titanium selenide Ti2Se5 in Cmcm, orthorhombic; r2SCAN+rVV10; unit cell volume (28 atoms): 672.8 Å³
intermetallic BaZn2PtAu in I4mm, tetragonal; GGA-PBEsol; unit cell volume: 211.7 Å³; number of formula units Z: 2; volume per atom: 21.17 Å³